First-principles data

- TiCuRhGa (F-43m): PET-OMAD-S (machine-learned potential) cell volume 216.9 Å³, number of formula units Z 4
- CsAg (Pm-3m): r2SCAN cell volume (2 atoms) 87.12 Å³
- Ba2CuGa (P6_3/mmc): rev-vdW-DF2 cell volume (Z = 2) 294.3 Å³
- InMg (P4/mmm): HISS cell volume (2 atoms) 45.71 Å³
- Ni4Pd (Immm): PET-OMat-S (machine-learned potential) cell volume 117.7 Å³, number of formula units Z 2
- wurtzite indium(III) nitride: r2SCAN cell volume 62.27 Å³, number of atoms in the cell 4
- Pb3Ag2Zn2P4 (P-3m1): r2SCAN cell volume 239.9 Å³, number of atoms in the cell 11
- Ba3GeS4O (R3m): r2SCAN cell volume (hexagonal axes, 27 atoms) 777.2 Å³
- Y3Te2Se2 (C2/m): r2SCAN+rVV10 cell volume (14 atoms) 409.5 Å³
- Pb2TiNbO6 (P4/mmm): r2SCAN cell volume 128.1 Å³, number of formula units Z 1
- ZnPb2S2Se (C2): PBEsol cell volume (Z = 2) 291.8 Å³
- VOCl (vanadium(III) oxide chloride) (Pmmn): rev-vdW-DF2 cell volume (Z = 2) 97.09 Å³, volume per atom 16.18 Å³
- Nb2O5 (Pbam): r2SCAN cell volume (14 atoms) 239.9 Å³, volume per atom 17.14 Å³
- Ba2ZrHfO6 (Fm-3m): PBEsol cell volume 585.1 Å³, number of formula units Z 4
- Cd5AgIn2 (I4/mmm): SevenNet-0 (machine-learned potential) cell volume 368.6 Å³, number of formula units Z 2
- Li3RhO4 (I4/mmm): MACE-MPA-0 (machine-learned potential) cell volume 178.5 Å³, number of atoms in the cell 16
- Rb4TeSe (P4/mmm): PET-OMAD-S (machine-learned potential) cell volume 274.6 Å³, number of formula units Z 1, volume per atom 45.77 Å³
- LaCu3 (R-3m): r2SCAN cell volume (hexagonal axes) 223.5 Å³, number of atoms in the cell 12
- Mg3Cu2In2 (R-3m): PBEsol cell volume (hexagonal axes, 21 atoms) 393.6 Å³, volume per atom 18.74 Å³
- Ca4H2F2BrCl3 (Fmm2): rVV10 cell volume (Z = 4) 850.7 Å³
- Nb2B3 (Cmcm): r2SCAN cell volume 201.8 Å³, number of atoms in the cell 20
- Nb2TaIr (P4_2/mmc): r2SCAN-L cell volume (Z = 2) 137.4 Å³
- FeOBr (Pmmn): r2SCAN+rVV10 cell volume 106.6 Å³, number of formula units Z 2
- Sn3SbTe2 (Immm): r2SCAN+rVV10 cell volume 364.9 Å³, number of formula units Z 2